First-principles data

Q: What does r2SCAN+rVV10 give for C$_{4}$H$_{6}$ClN$_{3}$O$_{4}$ (P2$_{1}$/c)?
A: The N 2p orbital occupancy per atom is 3.9, the occupied N 2p band center relative to the valence band maximum is -5.30 eV, the Cl 3p orbital occupancy per atom is 1.4 and the occupied Cl 3p band center relative to the valence band maximum is -7.64 eV.

Task: estimate the r2SCAN+rVV10 result for Ce1 Na3 Sb2 Te6 (C2/m).
Answer: Ce 5d orbital occupancy per atom 1.8, Ce 4f orbital occupancy per atom 1.2, occupied Ce 4f band center relative to the valence band maximum -0.13 eV, Sb 5s orbital occupancy per atom 2.0, occupied Sb 5s band center relative to the valence band maximum -8.85 eV and Sb 5p orbital occupancy per atom 2.6

Task: estimate the r2SCAN result for La5 S1 Sn3 (P6$_{3}$/mcm).
Answer: La 5d orbital occupancy per atom 2.0, barycentre of the filled part of the La 5d band referenced to the Fermi energy -2.05 eV, La 4f orbital occupancy per atom 0.1, barycentre of the filled part of the La 4f band referenced to the Fermi energy -1.52 eV, Sn 5s orbital occupancy per atom 1.4 and barycentre of the filled part of the Sn 5s band referenced to the Fermi energy -6.89 eV

Task: estimate the r2SCAN result for Ga1 La4 N1 Zn1 (Cmcm).
Answer: Ga 4s orbital occupancy per atom 1.2, barycentre of the filled part of the Ga 4s band referenced to the Fermi energy -5.72 eV, Ga 4p orbital occupancy per atom 2.3, barycentre of the filled part of the Ga 4p band referenced to the Fermi energy -1.09 eV, N 2p orbital occupancy per atom 3.9 and barycentre of the filled part of the N 2p band referenced to the Fermi energy -3.00 eV

Q: What does r2SCAN+rVV10 give for Rb6HgBr8 (R-3)?
A: The Rb 4p orbital occupancy per atom is 6.0, the occupied Rb 4p band center relative to the valence band maximum is -9.07 eV, the Hg 5d orbital occupancy per atom is 10, the occupied Hg 5d band center relative to the valence band maximum is -5.13 eV, the Br 4p orbital occupancy per atom is 5.7 and the occupied Br 4p band center relative to the valence band maximum is -0.72 eV.

Q: What does r2SCAN give for ordered Ti$_{2}$Ga$_{2.5}$Al$_{0.5}$ (P4/m)?
A: The Al 3p orbital occupancy per atom is 2.3 and the barycentre of the filled part of the Al 3p band referenced to the Fermi energy is -3.39 eV.

Task: estimate the r2SCAN+U+rVV10 result for C$_{16}$H$_{20}$MnN$_{2}$O$_{18}$ (P$\bar{1}$).
Answer: C 2p orbital occupancy per atom 2.4, occupied C 2p band center relative to the valence band maximum -5.97 eV, O 2p orbital occupancy per atom 4.7 and occupied O 2p band center relative to the valence band maximum -5.06 eV

Q: What does r2SCAN give for Mn4 Pt15 Zn1 (P4/mmm)?
A: The Mn 3d orbital occupancy per atom is 5.5, the barycentre of the filled part of the Mn 3d band referenced to the Fermi energy is -2.86 eV, the Pt 5d orbital occupancy per atom is 9.0, the barycentre of the filled part of the Pt 5d band referenced to the Fermi energy is -3.45 eV, the Zn 3d orbital occupancy per atom is 10 and the barycentre of the filled part of the Zn 3d band referenced to the Fermi energy is -7.15 eV.

Task: estimate the r2SCAN+rVV10 result for Ag6 Fr4 S5 (P31m).
Answer: Ag 4d orbital occupancy per atom 9.8, occupied Ag 4d band center relative to the valence band maximum -3.46 eV, S 3p orbital occupancy per atom 5.0 and occupied S 3p band center relative to the valence band maximum -1.76 eV

Task: estimate the r2SCAN+rVV10 result for Au1 Sb1 Te1 (P2$_{1}$/c).
Answer: Au 5d orbital occupancy per atom 9.6, barycentre of the filled part of the Au 5d band referenced to the Fermi energy -4.79 eV, Sb 5s orbital occupancy per atom 1.8, barycentre of the filled part of the Sb 5s band referenced to the Fermi energy -9.27 eV, Sb 5p orbital occupancy per atom 3.1 and barycentre of the filled part of the Sb 5p band referenced to the Fermi energy -3.40 eV

Q: What does r2SCAN give for PdRhTe (Pnma)?
A: The Te 5p orbital occupancy per atom is 3.9 and the barycentre of the filled part of the Te 5p band referenced to the Fermi energy is -5.05 eV.

Q: What does r2SCAN give for Ba2 Cu1 Ga4 Ge3 (P$\bar{4}$m2)?
A: The Ba 5p orbital occupancy per atom is 5.9, the barycentre of the filled part of the Ba 5p band referenced to the Fermi energy is -13.87 eV, the Cu 3d orbital occupancy per atom is 9.8, the barycentre of the filled part of the Cu 3d band referenced to the Fermi energy is -2.91 eV, the Ga 4s orbital occupancy per atom is 1.3 and the barycentre of the filled part of the Ga 4s band referenced to the Fermi energy is -6.35 eV.

Q: What does r2SCAN+rVV10 give for NaBiZnCl6 (P-31c)?
A: The Bi 6s orbital occupancy per atom is 2.0, the occupied Bi 6s band center relative to the valence band maximum is -8.66 eV, the Bi 6p orbital occupancy per atom is 1.8, the Zn 3d orbital occupancy per atom is 10, the occupied Zn 3d band center relative to the valence band maximum is -5.12 eV and the Cl 3p orbital occupancy per atom is 5.6.

Q: What does r2SCAN+rVV10 give for I6 In3 Na1 Tl2 (C2/m)?
A: The Tl 6s orbital occupancy per atom is 1.9, the occupied Tl 6s band center relative to the valence band maximum is -4.64 eV, the Tl 6p orbital occupancy per atom is 1.0, the In 5s orbital occupancy per atom is 1.9, the occupied In 5s band center relative to the valence band maximum is -2.82 eV and the In 5p orbital occupancy per atom is 1.0.

Q: What does r2SCAN give for Cs2Tl3OsO6 (C2/m)?
A: The Os 5d orbital occupancy per atom is 4.9, the barycentre of the filled part of the Os 5d band referenced to the Fermi energy is -5.83 eV, the O 2p orbital occupancy per atom is 4.9 and the barycentre of the filled part of the O 2p band referenced to the Fermi energy is -3.62 eV.

Task: estimate the r2SCAN result for Heusler PrCu2In.
Answer: Pr 5d orbital occupancy per atom 2.7, barycentre of the filled part of the Pr 5d band referenced to the Fermi energy -2.15 eV, Cu 3d orbital occupancy per atom 9.7, barycentre of the filled part of the Cu 3d band referenced to the Fermi energy -2.76 eV, In 5s orbital occupancy per atom 1.2 and barycentre of the filled part of the In 5s band referenced to the Fermi energy -5.72 eV

Q: What does r2SCAN give for Ga3 Ni1 Ru2 Zr3 (P$\bar{6}$2m)?
A: The Ga 4s orbital occupancy per atom is 1.1, the barycentre of the filled part of the Ga 4s band referenced to the Fermi energy is -6.80 eV, the Ga 4p orbital occupancy per atom is 2.3 and the barycentre of the filled part of the Ga 4p band referenced to the Fermi energy is -2.90 eV.

Task: estimate the r2SCAN result for Al1 Ca1 Mg11 (C2/m).
Answer: Al 3p orbital occupancy per atom 3.8 and barycentre of the filled part of the Al 3p band referenced to the Fermi energy -2.52 eV

Task: estimate the r2SCAN+rVV10 result for C$_{16}$H$_{16}$ClN$_{3}$O$_{4}$ (P$\bar{1}$).
Answer: C 2p orbital occupancy per atom 2.7, occupied C 2p band center relative to the valence band maximum -4.71 eV, H 1s orbital occupancy per atom 0.7, occupied H 1s band center relative to the valence band maximum -4.95 eV, O 2p orbital occupancy per atom 4.3 and occupied O 2p band center relative to the valence band maximum -3.72 eV

Q: What does r2SCAN+rVV10 give for In4Bi (Cmce)?
A: The Bi 6p orbital occupancy per atom is 3.1 and the barycentre of the filled part of the Bi 6p band referenced to the Fermi energy is -2.84 eV.

Task: estimate the r2SCAN result for H2 Ta3 (C2/m).
Answer: Ta 5d orbital occupancy per atom 4.1, barycentre of the filled part of the Ta 5d band referenced to the Fermi energy -2.14 eV, H 1s orbital occupancy per atom 1.1 and barycentre of the filled part of the H 1s band referenced to the Fermi energy -7.52 eV

Task: estimate the r2SCAN result for B2 La3 N3 Pt2 (I4/mmm).
Answer: La 5d orbital occupancy per atom 1.6, barycentre of the filled part of the La 5d band referenced to the Fermi energy -3.09 eV, La 4f orbital occupancy per atom 0.2, barycentre of the filled part of the La 4f band referenced to the Fermi energy -2.63 eV, Pt 5d orbital occupancy per atom 8.7 and barycentre of the filled part of the Pt 5d band referenced to the Fermi energy -4.50 eV

Q: What does r2SCAN give for Ge1 P2 Pd8 (C2/m)?
A: The P 3p orbital occupancy per atom is 3.4 and the barycentre of the filled part of the P 3p band referenced to the Fermi energy is -5.44 eV.

Task: estimate the r2SCAN+rVV10 result for C$_{13}$H$_{11}$Cl$_{2}$NO$_{2}$S (P$\bar{1}$).
Answer: N 2p orbital occupancy per atom 3.9, occupied N 2p band center relative to the valence band maximum -5.32 eV, S 3p orbital occupancy per atom 1.6, occupied S 3p band center relative to the valence band maximum -7.51 eV, Cl 3p orbital occupancy per atom 5.1 and occupied Cl 3p band center relative to the valence band maximum -3.05 eV

Q: What does r2SCAN give for Ni1 Ti1 Zn1 (P$\bar{6}$2m)?
A: The Ti 3d orbital occupancy per atom is 3.1, the barycentre of the filled part of the Ti 3d band referenced to the Fermi energy is -1.84 eV, the Ni 3d orbital occupancy per atom is 8.9, the barycentre of the filled part of the Ni 3d band referenced to the Fermi energy is -2.24 eV, the Zn 3d orbital occupancy per atom is 9.9 and the barycentre of the filled part of the Zn 3d band referenced to the Fermi energy is -7.25 eV.

Q: What does r2SCAN give for Al3 Cu1 Ti12 (P4/mmm)?
A: The Ti 3d orbital occupancy per atom is 3.0, the barycentre of the filled part of the Ti 3d band referenced to the Fermi energy is -1.25 eV, the Cu 3d orbital occupancy per atom is 9.6, the barycentre of the filled part of the Cu 3d band referenced to the Fermi energy is -3.18 eV, the Al 3p orbital occupancy per atom is 2.7 and the barycentre of the filled part of the Al 3p band referenced to the Fermi energy is -2.46 eV.

Q: What does r2SCAN give for Ba1 Hg4 (I4/mmm)?
A: The Ba 5p orbital occupancy per atom is 6.0, the barycentre of the filled part of the Ba 5p band referenced to the Fermi energy is -14.31 eV, the Hg 5d orbital occupancy per atom is 10 and the barycentre of the filled part of the Hg 5d band referenced to the Fermi energy is -7.42 eV.

Q: What does r2SCAN give for Ag3 Sc5 (P6$_{3}$/mcm)?
A: The Sc 3d orbital occupancy per atom is 1.8, the barycentre of the filled part of the Sc 3d band referenced to the Fermi energy is -1.26 eV, the Ag 4d orbital occupancy per atom is 9.7 and the barycentre of the filled part of the Ag 4d band referenced to the Fermi energy is -5.46 eV.

Task: estimate the r2SCAN result for Ga2S3 (P21/c).
Answer: Ga 4s orbital occupancy per atom 1.0, occupied Ga 4s band center relative to the valence band maximum -7.23 eV, Ga 4p orbital occupancy per atom 1.6, S 3p orbital occupancy per atom 4.6 and occupied S 3p band center relative to the valence band maximum -2.41 eV

Task: estimate the r2SCAN result for Er1 Li2 S4 Tm1 (P2/m).
Answer: Er 5d orbital occupancy per atom 1.9, Tm 5d orbital occupancy per atom 1.8, S 3p orbital occupancy per atom 4.9 and occupied S 3p band center relative to the valence band maximum -1.84 eV

Task: estimate the r2SCAN result for Ag1 As3 H2 O9 (P$\bar{1}$).
Answer: Ag 4d orbital occupancy per atom 9.9, occupied Ag 4d band center relative to the valence band maximum -1.01 eV, H 1s orbital occupancy per atom 0.3, occupied H 1s band center relative to the valence band maximum -8.33 eV, As 4s orbital occupancy per atom 0.6 and occupied As 4s band center relative to the valence band maximum -11.11 eV

Task: estimate the r2SCAN result for Ag1 Bi1 O5 V1 (P$\bar{1}$).
Answer: V 3d orbital occupancy per atom 3.0, occupied V 3d band center relative to the valence band maximum -3.69 eV, O 2p orbital occupancy per atom 4.9 and occupied O 2p band center relative to the valence band maximum -2.91 eV